When amorphous Ag$_{11}$Te$_{89}$ is calculated with r²SCAN+rVV10 (remark: a learned potential made the glass), the density is 6.218 g/cc, the modulus of elasticity in tension is 25.107 GPa, the CN_avg is 3.007, the average bond distance is 2.891 Å and the energy of formation is 0.097 eV per atom.
We ran r2SCAN meta-GGA on Cr$_{2}$P (P2$_{1}$/m, No. 11) (spin polarisation off) and found that its density is 6.27 g/cc, its cohesion energy is 3.61 eV per atom and its density of states at the Fermi level is 0.707 per eV per atom.
We ran r2SCAN meta-GGA on HfZrO (P2$_{1}$/c, No. 14) and found that its density is 10.16 g/cc, its energy relative to the most stable decomposition products is 23 meV per atom, its cohesion energy is 6.90 eV per atom and its density of states at the Fermi level is 0.28 per eV per atom.
When Li$_{7}$Ag$_{2}$As$_{3}$ (P6$_{3}$/m, No. 176) is calculated with r²SCAN+rVV10, the density is 4.11 g/cc, the energy relative to the most stable decomposition products is 13 meV per atom and the cohesion energy is 2.86 eV per atom.
When Ag$_{2}$HgSI$_{2}$ (Cmc2$_{1}$, No. 36) is calculated with rev-vdW-DF2, the density is 6.23 g/cc and the energy relative to the most stable decomposition products is 0 meV per atom. In experiments on Ag2HgSI2 (orthorhombic), the density is 6.35 g/cm³ (X-ray density).
We ran HSE06 hybrid DFT on Mg$_{2}$CdZn$_{2}$Se$_{5}$ (R3m, No. 160) and found that its density is 4.459 g/cc, its mean nearest-neighbor separation is 2.526 Å, its lattice parameter a is 4.162 Å, its lattice parameter c is 51.13 Å and its mean Se-site bond distance (CN = 4) is 2.553 Å.
When Ba$_{7}$InBi$_{2}$O$_{2}$ (I4/mmm, No. 139) is calculated with r²SCAN+rVV10, the density is 5.98 g/cc.
We ran r2SCAN meta-GGA on HgZn$_{4}$SSe$_{4}$ (R3m, No. 160) and found that its density is 5.773 g/cc, its mean nearest-neighbor separation is 2.438 Å, its lattice parameter a is 4.023 Å, its lattice parameter c is 49.87 Å and its mean Hg-site bond distance (CN = 4) is 2.622 Å.
When Mn$_{3}$H$_{2}$F$_{8}$ (C2/m, No. 12) is calculated with r²SCAN+U, the density is 3.41 g/cc and the energy relative to the most stable decomposition products is 11 meV per atom.
When FeV(PO$_{4}$)$_{2}$F$_{2}$ (P-1, No. 2) is calculated with r²SCAN+U, the density is 3.33 g/cc and the energy relative to the most stable decomposition products is 46 meV per atom.
We ran HSE06 hybrid DFT on CaCu16Cd7Si8S32 (Cm) and found that its density is 4.10 g/cc and its energy relative to the most stable decomposition products is 3 meV per atom.
We ran r2SCAN meta-GGA on LiYF4 (P4/mmm) and found that its density is 3.949 g/cc, its mean nearest-neighbor separation is 2.266 Å, its lattice parameter a is 3.734 Å, its lattice parameter c is 5.181 Å and its mean Li-site bond distance (CN = 8) is 2.282 Å. In the lab, LiYF4 (scheelite, I41/a) shows a density of 3.99 g/cm³.
We ran r²SCAN+rVV10 on amorphous Al$_{0.56}$Si$_{0.44}$O$_{0.688}$N$_{0.688}$ (remark: a learned potential made the glass) and found that its density is 3.03 g/cc.
We ran PBE0 on Na$_{2}$Ca$_{11}$Mg$_{21}$Pt$_{2}$O$_{36}$ (Cm, No. 8) and found that its density is 4.16 g/cc and its energy relative to the most stable decomposition products is 109 meV per atom.
When Ni$_{3}$In$_{2}$Bi$_{5}$ (P4/mmm, No. 123) is calculated with r²SCAN+rVV10, the density is 10.79 g/cc, the energy relative to the most stable decomposition products is 162 meV per atom, the cohesion energy is 3.20 eV per atom and the density of states at the Fermi level is 0.46 per eV per atom.
When YTh3Cr8Al6C6 (Cm) is calculated with r2SCAN meta-GGA, the density is 6.75 g/cc, the energy relative to the most stable decomposition products is 27 meV per atom, the cohesion energy is 5.17 eV per atom and the density of states at the Fermi level is 0.25 per eV per atom.
When V$_{2}$RuB$_{2}$ (P4/mbm, No. 127) is calculated with r2SCAN meta-GGA, the density is 7.49 g/cc, the energy relative to the most stable decomposition products is 60 meV per atom, the cohesion energy is 6.26 eV per atom and the density of states at the Fermi level is 0.70 per eV per atom.
We ran r2SCAN meta-GGA on amorphous W$_{55}$Mo$_{40}$N$_{5}$ (remark: a learned potential made the glass; some cells are partly ordered) and found that its density is 14.7 g/cc.
When Cs$_{2}$AgCu$_{2}$BeF$_{10}$ (Cm, No. 8) is calculated with r²SCAN+U, the density is 4.57 g/cc and the energy relative to the most stable decomposition products is 15 meV per atom.
We ran r2SCAN meta-GGA on Hf3Ti2TaN6 (C2/m) and found that its density is 11.52 g/cc, its energy relative to the most stable decomposition products is 79 meV per atom, its cohesion energy is 7.18 eV per atom and its density of states at the Fermi level is 0.40 per eV per atom.
When Ti4MoCo3 (P4/mmm) is calculated with r2SCAN meta-GGA, the density is 6.90 g/cc.
When NaLiMgSiTe4 (I-4) is calculated with r²SCAN+rVV10, the density is 3.91 g/cc, the energy relative to the most stable decomposition products is 28 meV per atom and the cohesion energy is 3.16 eV per atom.
When VRu$_{2}$Zn (Fm-3m, No. 225) is calculated with r2SCAN meta-GGA, the density is 9.983 g/cc, the mean nearest-neighbor separation is 2.581 Å, the lattice parameter a is 5.962 Å and the mean V-site bond distance (CN = 8) is 2.581 Å.
When K$_{4}$NbB$_{3}$N$_{6}$ (Im-3m, No. 229) is calculated with r2SCAN meta-GGA, the density is 3.17 g/cc, the energy relative to the most stable decomposition products is 399 meV per atom and the cohesion energy is 4.61 eV per atom.
We ran r2SCAN meta-GGA on Rh$_{2}$ZrGa (I4/mmm, No. 139) and found that its density is 9.82 g/cc, its energy relative to the most stable decomposition products is -63 meV per atom, its cohesion energy is 5.80 eV per atom and its density of states at the Fermi level is 0.26 per eV per atom.
We ran r2SCAN meta-GGA on SbAlAs$_{2}$ (P3m1, No. 156) and found that its density is 4.238 g/cc, its mean nearest-neighbor separation is 2.530 Å, its lattice parameter a is 3.973 Å, its lattice parameter c is 8.558 Å and its mean Sb-site bond distance (CN = 4) is 2.989 Å.
When spinel MgGa$_{2}$O$_{4}$ (Fd-3m, No. 227) is calculated with r2SCAN meta-GGA, the density is 5.20 g/cc, the energy relative to the most stable decomposition products is 21 meV per atom and the cohesion energy is 5.03 eV per atom. Experimentally, it has a density of 5.298 g/cm³ (spinel, X-ray density).
When RuSF2 (C2/m) is calculated with r²SCAN+rVV10, the density is 4.84 g/cc, the energy relative to the most stable decomposition products is 212 meV per atom and the cohesion energy is 4.17 eV per atom.
We ran r²SCAN+rVV10 on amorphous Sb$_{36}$Te$_{25}$S$_{39}$ (remark: a learned potential made the glass) and found that its density is 4.801 g/cc, its modulus of elasticity in tension is 19.346 GPa, its average bond distance is 2.629 Å and its energy of formation is -0.123 eV per atom.
We ran r²SCAN+rVV10 on KAsS$_{2}$ (R-3, No. 148) and found that its density is 2.70 g/cc, its energy relative to the most stable decomposition products is 35 meV per atom and its cohesion energy is 3.28 eV per atom.
When Zn$_{3}$CdBi (P2$_{1}$/m, No. 11) is calculated with DFT (PBEsol), the density is 8.936 g/cc, the mean nearest-neighbor separation is 2.697 Å, the lattice parameter a is 4.156 Å, the lattice parameter b is 4.105 Å, the lattice parameter c is 11.30 Å and the β (conventional cell) is 94.05 degrees.
We ran r2SCAN meta-GGA on Ti4Mn4Al (Pmma) and found that its density is 5.70 g/cc, its cohesion energy is 4.11 eV per atom and its density of states at the Fermi level is 0.71 per eV per atom.